Calculated properties

According to PBEsol, TiBe2Si2 (I4/mmm) has a calculated density of 3.27 g/cm^3, a signed distance to the hull of all other phases (positive above) of 319 meV atom⁻¹ and a DOS at E_F of 0.45 per eV per atom. At the r2SCAN+rVV10 level, non-crystalline As47Ge13Se40 (remark: a learned potential made the glass) shows a mass density (ρ) of 4.481 g/cm^3, a Young's modulus of elasticity of 19.914 GPa, an average coordination number of 2.727, a mean nearest-neighbour bond distance of 2.442 angstrom and a formation energy per atom of -0.026 eV/atom. According to r2SCAN, double perovskite Sr2ZnIrO6 (P21/c) has a calculated density of 7.08 g/cm^3, a signed distance to the hull of all other phases (positive above) of -29 meV atom⁻¹ and an E_coh per atom of 4.91 eV/atom. At the r2SCAN+rVV10 level, amorphous As43Te32Se25 (remark: a learned potential made the glass) shows a mass density (ρ) of 5.00 g/cm^3. According to r2SCAN+rVV10, Sc3Hf2Sb3 (P63/mcm) has a calculated density of 8.02 g/cm^3, a signed distance to the hull of all other phases (positive above) of 29 meV atom⁻¹, an E_coh per atom of 5.14 eV/atom and a DOS at E_F of 0.48 per eV per atom. At the r2SCAN+rVV10 level, Tl4SnS4 (C2/m) shows a calculated density of 7.52 g/cm^3 and an E_coh per atom of 3.30 eV/atom. As measured, Tl4SnS4 (monoclinic) has a density of 6.89 g/cm³. According to r2SCAN+U, Cu32Cd15MnO64 (I-4) has a calculated density of 6.70 g/cm^3 and a signed distance to the hull of all other phases (positive above) of 18 meV atom⁻¹. According to r2SCAN, Cu2C (R-3m) has a calculated density of 7.06 g/cm^3, a signed distance to the hull of all other phases (positive above) of 51 meV atom⁻¹, an E_coh per atom of 5.08 eV/atom and a DOS at E_F of 0.20 per eV per atom. According to a learned potential, non-crystalline 88.9SiO2–11.1La2O3 (mol%) has a mass density (ρ) of 3.035 g/cm^3, a number density of atoms of 65.717 atoms/nm³ and an average cation coordination number of 4.521. According to r2SCAN, RbNa2BiBr6 (R3) has a calculated density of 3.917 g/cm^3, a mean distance to the closest neighbouring atom of 2.942 angstrom, a cell length a of 7.625 angstrom, a length of lattice vector c of 20.71 angstrom and an average distance from the Rb site to its 6 nearest neighbors of 3.443 angstrom. According to r2SCAN+rVV10, non-crystalline 84.4SiO2–15.6B2O3 (mol%) (remark: a learned potential made the glass) has a mass density (ρ) of 2.086 g/cm^3, a Young's modulus of elasticity of 47.369 GPa, an average cation coordination number of 3.718, a mean nearest-neighbour bond distance of 1.565 angstrom and a formation energy per atom of -2.851 eV/atom. According to HSE06+D3, Zn2Al2Se5 (P-3m1) has a calculated density of 4.769 g/cm^3, a mean distance to the closest neighbouring atom of 2.435 angstrom, a cell length a of 3.822 angstrom, a length of lattice vector c of 15.95 angstrom and an average distance from the Zn site to its 6 nearest neighbors of 2.633 angstrom.